| compound | symmetry | functional | result |
|---|---|---|---|
| Li4Sn3Se8 | R-3m | DFT-r2SCAN | Bader partial charge averaged over Li sites 0.89 e; Bader partial charge averaged over Sn sites 1.43 e; Bader partial charge averaged over Se sites -0.98 e |
| Ce2CoSi3 | No. 191 | DFT-r2SCAN | Bader partial charge averaged over Ce sites 1.45 e; Bader partial charge averaged over Co sites -0.78 e; Bader partial charge averaged over Si sites -0.71 e |
| SrPbCdCl6 | No. 102 | r²SCAN+rVV10 | Bader partial charge averaged over Sr sites 1.64 e; Bader partial charge averaged over Pb sites 1.36 e; Bader partial charge averaged over Cd sites 1.25 e; Bader partial charge averaged over Cl sites -0.71 e |
| KLiAg2Cl4 | No. 23 | r²SCAN+rVV10 | Bader partial charge averaged over K sites 0.86 e; Bader partial charge averaged over Li sites 0.90 e; Bader partial charge averaged over Ag sites 0.55 e; Bader partial charge averaged over Cl sites -0.72 e |
| C10H10N2O8S2Zn | No. 2 | r²SCAN+rVV10 | Bader partial charge averaged over N sites -1.37 e; Bader partial charge averaged over H sites 0.23 e; Bader partial charge averaged over Zn sites 1.42 e; Bader partial charge averaged over C sites 0.22 e; Bader partial charge averaged over O sites -1.41 e; Bader partial charge averaged over S sites 4.05 e |
| Ba2FeO3F | No. 129 | r²SCAN+U | Bader partial charge averaged over Ba sites 1.57 e; Bader partial charge averaged over Fe sites 1.80 e; Bader partial charge averaged over O sites -1.36 e; Bader partial charge averaged over F sites -0.87 e |
| Sr2MnS3 | No. 62 | DFT-r2SCAN | Bader partial charge averaged over Sr sites 1.54 e; Bader partial charge averaged over Mn sites 1.13 e; Bader partial charge averaged over S sites -1.40 e |
| Sc3Rh2Au | No. 123 | DFT-r2SCAN | Bader partial charge averaged over Sc sites 1.60 e; Bader partial charge averaged over Rh sites -1.67 e; Bader partial charge averaged over Au sites -1.46 e |
| Sr4RhAg2 | No. 12 | DFT-r2SCAN | Bader partial charge averaged over Sr sites 1.17 e; Bader partial charge averaged over Rh sites -2.31 e; Bader partial charge averaged over Ag sites -1.17 e |
| YMgPd5Si2 | No. 123 | DFT-r2SCAN | Bader partial charge averaged over Y sites 1.74 e; Bader partial charge averaged over Mg sites 1.64 e; Bader partial charge averaged over Pd sites -0.83 e; Bader partial charge averaged over Si sites 0.39 e |
| AlTi3S6 | P-1 | DFT-r2SCAN | Bader partial charge averaged over Al sites 2.37 e; Bader partial charge averaged over Ti sites 1.71 e; Bader partial charge averaged over S sites -1.25 e |
| Na3HoI6 | No. 5 | r²SCAN+rVV10 | Bader partial charge averaged over Na sites 0.86 e; Bader partial charge averaged over Ho sites 1.92 e; Bader partial charge averaged over I sites -0.75 e |